Ga2Au8Ag (C2/m) was studied in r²SCAN, where its bare conduction-electron plasma energy E_p equals 5.76 eV, its smallest principal Drude plasma energy ħω_p equals 5.09 eV, its LSPR quality factor −ε′/ε″ (λ = 633 nm) equals 1.5, its solar absorptance α_s (opaque) equals 23 %, its T_lum (film thickness 10 nm) equals 31 % and its hyperbolic bandwidth equals 0.00 eV.
Within PET-MAD-S 1.6 (machine-learned potential), ordered ZnGa0.5Al1.5O4 (R-3m) is found to have a softest optical mode frequency at q = 0 (negative if unstable) of 181.1 cm-1, an average lattice thermal conductivity at room temperature of 22.98 W/(m·K), a κ_lat ⊥ c at room temperature of 21.46 W/(m·K), a c-axis κ_lat at room temperature of 26.02 W/(m·K) and a Tr(κ_L)/3 at room temperature with zero isotopic mass variance of 23.68 W/(m·K).
a SiGe (62.5% Ge)/SiGe (50% Ge) heterostructure, coherently strained to (001)-oriented Si0.5Ge0.5 was studied in HSE06 + SOC, where its conduction band offset E_c(Si0.5Ge0.5) − E_c(Si0.375Ge0.625) equals -0.102 eV, its valence band offset E_v(Si0.375Ge0.625) − E_v(Si0.5Ge0.5) equals 0.134 eV, its calculated bandgap of Si0.375Ge0.625 equals 0.936 eV and its calculated bandgap of Si0.5Ge0.5 equals 0.968 eV.
AgSbTe (P2_1/c) was studied in r2SCAN+rVV10, where its volume per atom equals 27.8 Å^3/atom.